DFT results

When Ta2HfCAs in Cmcm is calculated with r2SCAN, the E_form is -0.71 eV atom⁻¹.

We ran r2SCAN+rVV10 on CsCuMoSe4 in I-4 and found that its E_form is -0.74 eV atom⁻¹.

We ran PBEsol on CaPbLu2O5 in Cmcm and found that its E_form is -2.86 eV atom⁻¹.

We ran r2SCAN+rVV10 on the hafnium tin sulfide HfSn2S6 in P-31m and found that its E_form is -0.88 eV atom⁻¹.

We ran PBEsol on Al3YPN3 in Cm and found that its E_form is -1.22 eV atom⁻¹.

When the cesium copper thorium telluride CsCuThTe3 in Cmcm is calculated with r2SCAN+rVV10, the E_form is -1.19 eV atom⁻¹.

When Cr4OS5 in C2 is calculated with r2SCAN, the E_form is -1.15 eV atom⁻¹.

We ran r2SCAN on intermetallic TiTaCu2 in Pmmm and found that its E_form is 0.05 eV atom⁻¹.

We ran PBE+D3(BJ) on Ge2AsP in Cm and found that its E_form is -0.02 eV atom⁻¹.

When the vanadium iron phosphide V6FeP in I4/mmm is calculated with r2SCAN, the E_form is -0.30 eV atom⁻¹.

We ran PBEsol on intermetallic TiAu2Cd in Fm-3m and found that its E_form is -0.33 eV atom⁻¹.

When NbWGeSi3 in P4mm is calculated with PBEsol, the E_form is -0.44 eV atom⁻¹.